Simulation summary

cryolite-type CrNa₃F₆ by r2SCAN+U → unit cell volume 242.8 Å³, number of formula units Z 2